Simulation summary

We ran DFT (r2SCAN) on a random alloy of Ta0.733W0.267B in Cmcm and found that its alloy mixing energy E_mix is -8.3 meV atom⁻¹, its alloy interaction parameter is -0.085 eV per shared site, its mass per unit volume is 14.58 g/cm³ and its relative volume of mixing ΔV_mix/V_Vegard is -0.2 %.
We ran DFT (r2SCAN) on Ag4Te in I4/m and found that its stiffness matrix element C16 is 0.0 GPa.
When AgCoO2 in P63/mmc is calculated with HSE06, with r2SCAN's spin-orbit correction, the calculated band gap energy Eg of the photodiode material is 2.74 eV.
We ran DFT (r2SCAN) on δ′-NbN in P63/mmc and found that its shear modulus μ is 213 GPa and its Young's modulus is 527 GPa. Experiment gives NbN (hexagonal) a Young's modulus of 480 GPa. Experiment gives NbN (phase not stated) a shear modulus of 156 GPa (isotropic average).
When a neutral vacancy on the Hf sublattice (VHf) in Ag3Hf in P4/nmm (32-atom cell, Hf-rich) is calculated with DFT (PBEsol), the E_form is 3.11 eV.
When C14H13NO3S in P-1 is calculated with r2SCAN+rVV10, the hull distance is 215 meV atom⁻¹, the E_coh per atom is 5.02 eV per atom and the mass per unit volume is 1.51 g/cm³.
When CoScB4 in Cmmm (spin-orbit: if heavy) is calculated with DFT (r2SCAN), the r2SCAN resistivity of a square wire of width 8 nm at room temperature, including any spin-orbit correction is 30.1 uOhm cm.
When Cs2IrCl2F4 in I4/mmm is calculated with r2SCAN+rVV10, the formation enthalpy is -2.17 eV per atom.